First-principles data

compound	space group	theory	result
hexagonal Ti6MnP2	P-62m	r2SCAN	saturation magnetization 0.28 T; spin polarization P at the Fermi energy 11 %
trigonal MgTi3S6	P-3m1	r²SCAN+rVV10	saturation magnetization 0.12 T; spin polarization P at the Fermi energy 62 %
Ba2MgRh4Sb3	P-4m2	r2SCAN	saturation magnetization 0.040 T; spin polarization P at the Fermi energy -3 %
monoclinic SrVI4	C2/m	r²SCAN+U+rVV10	saturation magnetization 0.15 T
orthorhombic RbAgPu2Se4	Cmcm	r²SCAN+rVV10	saturation magnetization 0.51 T
monoclinic CsNpBr6	C2/c	r²SCAN+rVV10	saturation magnetization 0.082 T
orthorhombic Cs2CuF4	Cmce	r2SCAN	saturation magnetization 0.085 T
tetragonal FeCo3	I4/mmm	r2SCAN	saturation magnetization 2.15 T; spin polarization P at the Fermi energy -56 %